{"compound": "Li3Ru", "space_group": "P63/mmc, no. 194", "method": "DFT-LDA", "remark": "doubtful", "volume of the unit cell (8 atoms) [Å³]": 101.7, "volume per atom [Å³]": 12.71}
{"compound": "CoAgCu4", "space_group": "P4mm, no. 99", "method": "r²SCAN+rVV10", "unit-cell volume (6 atoms) [Å³]": 73.39}
{"compound": "AlB2-type TaB2", "space_group": "P6/mmm", "method": "PET-OMAD-S (machine-learned potential)", "unit cell volume [Å³]": 27.10, "number of atoms in the cell": 3}
{"compound": "GaSbSeTe2", "space_group": "Imm2, no. 44", "method": "DFT (PBEsol)", "volume of the conventional unit cell [Å³]": 530.6, "number of formula units Z": 4}
{"compound": "Pt7Si4", "space_group": "Imm2", "method": "MACE-MPA-0 (machine-learned potential)", "cell volume (Z = 2) [Å³]": 329.8}
{"compound": "KScTi2O6", "space_group": "Fm-3m, no. 225", "method": "DFT (PBE)", "cell volume [Å³]": 464.6, "number of formula units Z": 4}
{"compound": "Ca2Co10Bi3", "space_group": "R3m, no. 160", "method": "DFT (PBE)", "unit cell volume (hexagonal axes, 90 atoms) [Å³]": 1422}
{"compound": "platinum(II) sulfide", "space_group": "P42/m, no. 84", "method": "HSE06 hybrid DFT", "volume of the conventional unit cell [Å³]": 272.2, "number of atoms in the cell": 16, "volume per atom [Å³]": 17.01}
{"compound": "ZrPtS4", "space_group": "P2/m, no. 10", "method": "PET-OMat-S+D3(BJ) (machine-learned potential)", "unit-cell volume [Å³]": 119.5, "number of atoms in the cell": 6}
{"compound": "sodium ferrite", "space_group": "Fdd2, no. 43", "method": "HSE06 hybrid DFT", "unit cell volume (Z = 16) [Å³]": 933.1}
{"compound": "SnBrF", "space_group": "Pnma", "method": "r²SCAN+rVV10", "volume of the conventional unit cell (12 atoms) [Å³]": 323.5, "volume per atom [Å³]": 26.96}
{"compound": "cobalt", "space_group": "Fd-3m, no. 227", "method": "WC", "cell volume (24 atoms) [Å³]": 263.9}
{"compound": "Pd3Pb", "space_group": "R-3m, no. 166", "method": "SCAN+rVV10", "cell volume (hexagonal axes, 12 atoms) [Å³]": 198.5, "volume per atom [Å³]": 16.54}
{"compound": "La3FeC3", "space_group": "Cmcm", "method": "r2SCAN meta-GGA", "remark": "doubtful", "unit-cell volume [Å³]": 520.0, "number of formula units Z": 4, "volume per atom [Å³]": 18.57}
{"compound": "ScZrRuIr", "space_group": "F-43m, no. 216", "method": "DFT (PBEsol)", "unit cell volume [Å³]": 265.4, "number of atoms in the cell": 16}
{"compound": "CuMg2AlSe4", "space_group": "Pmn21", "method": "r²SCAN+rVV10", "unit-cell volume (16 atoms) [Å³]": 378.9, "volume per atom [Å³]": 23.68}
{"compound": "VSiO(PO4)2", "space_group": "P4/ncc, no. 130", "method": "r²SCAN+U", "unit cell volume (Z = 4) [Å³]": 621.9}
{"compound": "Ba2PbS3", "space_group": "P-3m1", "method": "DFT-LDA", "volume of the unit cell [Å³]": 174.0, "number of formula units Z": 1, "volume per atom [Å³]": 29.00}
{"compound": "KSnSb", "space_group": "P63mc, no. 186", "method": "r²SCAN+rVV10", "unit cell volume (6 atoms) [Å³]": 215.7}
{"compound": "ordered Hf0.5Ti0.5O2", "space_group": "Pmn21, no. 31", "method": "MACE-MPA-0 (machine-learned potential)", "cell volume (12 atoms) [Å³]": 230.8, "volume per atom [Å³]": 19.23}
{"compound": "Ta3Cr", "space_group": "P4/mmm, no. 123", "method": "r2SCAN meta-GGA", "cell volume (Z = 1) [Å³]": 65.65}
{"compound": "CuCa2GaTe4", "space_group": "I-42m", "method": "r2SCAN meta-GGA", "unit-cell volume (Z = 2) [Å³]": 561.9}
{"compound": "Mn4ZnO8", "space_group": "C2/m", "method": "revPBE", "cell volume [Å³]": 302.0, "number of formula units Z": 2}
{"compound": "RuAl2", "space_group": "Fddd", "method": "DFT (PBEsol)", "cell volume [Å³]": 328.8, "number of formula units Z": 8, "volume per atom [Å³]": 13.70}
{"compound": "sodium heptafluoroniobate", "space_group": "C2/c, no. 15", "method": "r2SCAN meta-GGA", "volume of the unit cell (Z = 4) [Å³]": 520.8, "volume per atom [Å³]": 13.02}
{"compound": "CaLa2SnO6", "space_group": "R3, no. 146", "method": "DFT (PBEsol)", "volume of the unit cell (hexagonal axes) [Å³]": 433.0, "number of formula units Z": 3}
{"compound": "Mg2SnGeO6", "space_group": "R3, no. 146", "method": "r2SCAN meta-GGA", "unit cell volume (hexagonal axes, 30 atoms) [Å³]": 311.3}
{"compound": "cesium hydroxide", "space_group": "Cmc21, no. 36", "method": "PET-OMATPES (a learned potential that was trained on r²SCAN), at its own relaxed structure and not DFT's", "cell volume V [Å³]": 221.8, "number of formula units Z": 4}
{"compound": "Pb3Si3N8", "space_group": "Pm, no. 6", "method": "DFT (PBE)", "unit cell volume (Z = 1) [Å³]": 200.0, "volume per atom [Å³]": 14.29}
{"compound": "KBaAs", "space_group": "P63/mmc, no. 194", "method": "optB86b-vdW", "unit-cell volume (6 atoms) [Å³]": 194.8}
{"compound": "fcc copper", "method": "RPBE", "volume of the unit cell (4 atoms) [Å³]": 49.52}
{"compound": "NaHg2InS4", "space_group": "I-42m", "method": "r²SCAN+rVV10", "volume of the conventional unit cell [Å³]": 413.9, "number of atoms in the cell": 16}